compound & space group & theory & remark & result \\
\hline
In3GaS4Te2 & Cm & r2SCAN meta-GGA & - & conventional cell volume 613.4 Å³; number of atoms in the cell 20 \\
WSn₃S₈ (tungsten tin sulfide) & #166 & DFT (PBE) & - & conventional cell volume (hexagonal axes) 873.0 Å³; number of atoms in the cell 36 \\
Mg4Fe6O13 & Fmm2 & PBE+U & - & cell volume (Z = 4) 1295 Å³ \\
intermetallic Ag₂Al & #189 & EAM (force field) & - & volume of the conventional unit cell 155.2 Å³; number of atoms in the cell 9 \\
Cd4SSe2Te & Pmm2 & PET-OMAD-S (machine-learned potential) & - & volume of the unit cell 229.3 Å³; number of atoms in the cell 8 \\
LaPd₂PtAuAg & #8 & r2SCAN+SOC & - & cell volume 226.5 Å³; number of atoms in the cell 12; volume per atom 18.87 Å³ \\
Ba₄Si₅Ge₃ & #146 & HSE06 hybrid DFT & - & unit-cell volume (hexagonal axes) 940.8 Å³; number of formula units Z 3 \\
intermetallic MnFeNi₂ & #123 & MACE-MPA-0 (machine-learned potential) & not the ground state & volume of the conventional unit cell (4 atoms) 46.28 Å³ \\
MoTiSiGe₃ & #5 & optB88-vdW & - & cell volume 190.3 Å³; number of formula units Z 2 \\
intermetallic Ni₂Au & #227 & r2SCAN-L & - & unit-cell volume (24 atoms) 310.9 Å³; volume per atom 12.95 Å³ \\
CrWO4 & I41md & r2SCAN meta-GGA & - & conventional cell volume 255.4 Å³; number of formula units Z 4 \\
Pb₅HgTe₆ (lead mercury telluride) & #12 & PET-MAD-S 1.6 (machine-learned potential) & - & cell volume V (Z = 2) 817.8 Å³; volume per atom 34.07 Å³ \\
NbWSe₄ (niobium tungsten selenide) & #8 & r2SCAN+rVV10 & - & cell volume V 255.4 Å³; number of atoms in the cell 12 \\
Pb₂CdZnSe₄ (lead cadmium zinc selenide) & #47 & MACE-MPA-0 (machine-learned potential) & - & volume of the conventional unit cell 207.4 Å³; number of formula units Z 1 \\
HgCdSBr & #65 & PBE0 & - & cell volume (Z = 8) 909.8 Å³; volume per atom 28.43 Å³ \\
ordered Cd₀.₅Zn₀.₅S₀.₇₅Te₀.₂₅ & #25 & Stillinger-Weber (force field) & - & volume of the conventional unit cell (8 atoms) 194.3 Å³ \\